## MgZnSe$_{2}$ (space group #8), at 300 K
r2SCAN+rVV10 results
heat-carrier mean free path (median): 120 nm
median speed of heat-carrying phonons: 2.3 km s⁻¹
κ-weighted median phonon relaxation time: 49 ps

## MoPt2-type VNi$_{2}$, at 300 K
r2SCAN results
heat-carrier mean free path (median): 20 nm
median speed of heat-carrying phonons: 2.8 km s⁻¹
κ-weighted median phonon relaxation time: 7.2 ps

## Ca$_{2}$YBiO$_{6}$ (space group #146), at 300 K
r2SCAN results
heat-carrier mean free path (median): 69 nm
median speed of heat-carrying phonons: 3.1 km s⁻¹
κ-weighted median phonon relaxation time: 21 ps

## orthorhombic TaNi$_{3}$, at 600 K
r2SCAN results
heat-carrier mean free path (median): 9.1 nm
median speed of heat-carrying phonons: 2.4 km s⁻¹
κ-weighted median phonon relaxation time: 3.9 ps

## Ba$_{2}$ZnTeO$_{6}$ (space group #225), at 300 K
r2SCAN results
heat-carrier mean free path (median): 16 nm
median speed of heat-carrying phonons: 3.0 km s⁻¹
κ-weighted median phonon relaxation time: 5.3 ps

## SrCaZnBi$_{2}$ (space group #36), at 600 K
r2SCAN+rVV10 results
heat-carrier mean free path (median): 10 nm
median speed of heat-carrying phonons: 1.7 km s⁻¹
κ-weighted median phonon relaxation time: 6.6 ps

## ZnIrAsO$_{6}$ (space group #163), at 600 K
r2SCAN results
heat-carrier mean free path (median): 16 nm
median speed of heat-carrying phonons: 2.9 km s⁻¹
κ-weighted median phonon relaxation time: 4.6 ps

## jeremejevite Al$_{6}$(BO$_{3}$)$_{5}$F$_{3}$, at 600 K
r2SCAN results
heat-carrier mean free path (median): 23 nm
median speed of heat-carrying phonons: 4.4 km s⁻¹
κ-weighted median phonon relaxation time: 4.7 ps

## In$_{3}$AlN$_{4}$ (space group #8), at 300 K
r2SCAN results
heat-carrier mean free path (median): 280 nm
median speed of heat-carrying phonons: 2.9 km s⁻¹
κ-weighted median phonon relaxation time: 92 ps

## Ca3Se2S (space group Immm), at 300 K
r2SCAN+rVV10 results
heat-carrier mean free path (median): 43 nm
median speed of heat-carrying phonons: 2.7 km s⁻¹
κ-weighted median phonon relaxation time: 16 ps

## Na$_{2}$TiO$_{3}$ (space group #15), at 600 K
r2SCAN results
heat-carrier mean free path (median): 10 nm
median speed of heat-carrying phonons: 3.5 km s⁻¹
κ-weighted median phonon relaxation time: 2.6 ps

## Na$_{3}$Co(CO$_{3}$)$_{2}$Cl (space group #203), at 300 K
r2SCAN+U results
heat-carrier mean free path (median): 21 nm
median speed of heat-carrying phonons: 2.8 km s⁻¹
κ-weighted median phonon relaxation time: 4.3 ps

## MnPdAsO$_{6}$ (space group #15), at 600 K
r2SCAN+U results
heat-carrier mean free path (median): 17 nm
median speed of heat-carrying phonons: 3.7 km s⁻¹
κ-weighted median phonon relaxation time: 4.1 ps

## WMoTe$_{4}$ (space group #187), at 300 K
r2SCAN+rVV10 results
heat-carrier mean free path (median): 110 nm
median speed of heat-carrying phonons: 2.1 km s⁻¹
κ-weighted median phonon relaxation time: 42 ps

## Ti3Pt4Bi2Sb2 (space group I-42m), at 300 K
r2SCAN results
heat-carrier mean free path (median): 140 nm
median speed of heat-carrying phonons: 1.9 km s⁻¹
κ-weighted median phonon relaxation time: 64 ps

## SrCuScS$_{3}$ (space group #63), at 600 K
r2SCAN results
heat-carrier mean free path (median): 6.8 nm
median speed of heat-carrying phonons: 2.8 km s⁻¹
κ-weighted median phonon relaxation time: 2.9 ps